DFT results

SrHgTeS in Cmc21; vdW-DF-cx; magnetic moment per formula unit 0.00 μB
hafnium tantalum selenide HfTaSe in P4/nmm, tetragonal; r²SCAN+rVV10; net magnetic moment 0.00 μB per formula unit
BaMgGeH in P4/nmm, tetragonal; r²SCAN+rVV10; net moment 0.00 μB/formula unit
FeRhPdNi intermetallic in Pmmm, orthorhombic; DFT (PBE); magnetic moment 4.68 μB/formula unit
CoAgAs in P21/c; r²SCAN+rVV10; magnetic moment 0.19 μB per formula unit
Mn₂Fe₂Co₂SnSi in P-4m2, tetragonal; DFT (PBEsol) (remark: another spin order may be lower); total magnetic moment 8.52 μB per formula unit
lithium gold sulfide Li₃AuS₂ in Ibam, orthorhombic; HSEsol; total magnetic moment 0.00 μB/formula unit
Cd₂AsBr in P-4m2, tetragonal; r2SCAN meta-GGA; magnetic moment 0.00 μB per formula unit
LaMn₂AlGaGe in P4mm, tetragonal; HSE06 hybrid DFT (remark: doubtful: it relaxed to a cell whose proportions differ from the given one's by over 8%; another spin order may be lower); net magnetic moment 8.96 μB per formula unit
LiTi₂Ta₆Nb₁₀C₁₅S₆ in P-31m, trigonal; r2SCAN meta-GGA; net moment per formula unit 0.00 μB
cesium potassium telluride CsKTe₃ in Cmc2₁, orthorhombic; HSE06 hybrid DFT; magnetic moment 0.00 μB/formula unit
Zn₃Bi intermetallic in P-3, trigonal; r²SCAN+rVV10; magnetic moment per formula unit 0.00 μB
NdNiO3 in Pnma; DFT (PBE) (remark: 4f moments left out); total spin moment per formula unit 0.81 μB
TaFeCoSi in F-43m; r2SCAN meta-GGA; total spin moment 2.0 μB per formula unit
rubidium ozonide in P2₁, monoclinic; r2SCAN meta-GGA; net moment per formula unit 0.00 μB
cesium tellurite in P321, trigonal; DFT (PBE); net magnetic moment 0.00 μB/formula unit
AgPb₂Cu₂(AsO₄)₃ in I4₁/a, tetragonal; r2SCAN meta-GGA (remark: the magnetic order is undecided); total spin moment per formula unit 2.0 μB
cesium barium vanadium selenide CsBaVSe₄ in P2₁/m, monoclinic; r²SCAN+rVV10; magnetic moment per formula unit 0.00 μB
Pd₅Ag₂ZnSn₂ intermetallic in R-3m, rhombohedral; r2SCAN meta-GGA; total magnetic moment 0.00 μB per formula unit
KAgIn in P21/m; r2SCAN meta-GGA; magnetic moment per formula unit 0.00 μB
CoPd₃ intermetallic in I4/mmm, tetragonal; DFT-LDA; magnetic moment 2.93 μB/formula unit
Mn2AgAl3 in P4/mmm; HSE06 hybrid DFT (remark: other calculations of this phase find no net moment); total magnetic moment 6.52 μB/formula unit
KMo2Cl3F4 in C2; r2SCAN meta-GGA; magnetic moment 0.00 μB/formula unit
zirconium germanide Zr₅Ge₄ in P4₁2₁2, tetragonal; r2SCAN meta-GGA; magnetic moment 0.00 μB/formula unit
manganese iron cobalt germanide Mn₆Fe₃Co₂Ge in Cmmm, orthorhombic; r2SCAN meta-GGA (remark: another spin order may be lower); total spin moment 22.23 μB per formula unit
Mn₂STe in R3m, rhombohedral; revTPSS (remark: another spin order may be lower); total magnetic moment 9.83 μB per formula unit
sodium magnesium chromium fluoride NaMg₂Cr₂F₁₄ in C2/m, monoclinic; r²SCAN+U (remark: the magnetic order is undecided); net moment 3.00 μB/formula unit
MnBr2 in C2/m; DFT (PBE); net moment per formula unit 0.00 μB
Li₄(OH)₃Br in P2₁/m, monoclinic; r2SCAN meta-GGA; magnetic moment 0.00 μB/formula unit
Na3POS3 in Cmc21; r2SCAN meta-GGA; magnetic moment 0.00 μB per formula unit
lutetium iridium boride Lu₂Ir₅B₄ in Fmmm, orthorhombic; r2SCAN meta-GGA; net moment m per formula unit 0.00 Bohr magnetons
MnCrO(AsO4) in C2/c; r2SCAN meta-GGA; total magnetic moment per formula unit 2.0 μB